monoclinic Ra2Lu(BO3)2Cl (P21/m, no. 11) by DFT (r2SCAN) => 5d orbital population per Lu atom (occupied states) 1.2, DOS-weighted average of E − E_VBM over occupied Lu 5d states -3.31 eV, 4f orbital population per Lu atom (occupied states) 14, DOS-weighted average of E − E_VBM over occupied Lu 4f states -1.80 eV, 2p orbital population per B atom (occupied states) 1.1, DOS-weighted average of E − E_VBM over occupied B 2p states -4.08 eV
Zr2HgSn (P4/mmm) by WC => average DOS within approximately ±0.2 eV of the Fermi level 0.759 states/eV per atom, avg. Fermi velocity vF 4.060 10⁵ m/s
orthorhombic Ti3N2S3 (Cmcm, no. 63) by hybrid DFT (HSE06) => net magnetic moment μ 0.00 μ_B/atom
Ca2PdGe2 (C2/m) by DFT (r2SCAN) => elastic shear modulus 38.9 GPa, tensile modulus 98.2 GPa, Poisson coefficient 0.26, mass density 5.06 g/cc, bulk modulus −V(∂P/∂V) 68.2 GPa, universal anisotropy 0.19
monoclinic RhRuTe4 (P21/c, no. 14) by DFT (r2SCAN) => plasma frequency 2.59 eV, rms electron group velocity at EF 3.07 ×10⁵ m/s, electrical resistivity times electron MFP 24.3 ×10⁻¹⁶ Ω m², ωp,min 2.26 eV, largest intraband plasma frequency 2.75 eV, product of resistivity and electron mean free path along the most favourable axis 22.1 ×10⁻¹⁶ Ω m²
tetragonal LaCuTa2O7Cl (P4/mmm, no. 123) by hybrid DFT (HSE06) => theoretical smallest direct band-gap energy Eg,dir 2.80 eV, theoretical band gap including spin-orbit coupling 2.79 eV
(001)-oriented orthorhombic AuIn4S3 surface (Pmmn, no. 59), In termination above Au by r2SCAN+rVV10 => surface formation energy 0.74 J m-2
primitive tetragonal LuRh4B4 by DFT (r2SCAN) => Lu-5d N(EF) per eV per Lu atom 0.52, Lu-4f N(EF) per eV per Lu atom 0.002, Rh-4d N(EF) per eV per Rh atom 0.53, B-2p N(EF) per eV per B atom 0.25